Computed values

Crystal  Space group  Method  Remark  Modulus of volume elasticity [GPa]
La5Sn3C  P63/mcm  r2SCAN meta-GGA  In frozen waves, with the same functional and other k-points, the mode nearest to the one at 22 cm⁻¹ lies at 34, so that frequency is doubtful  56
Sr2MnZrO6  Fm-3m  r2SCAN+U  -  179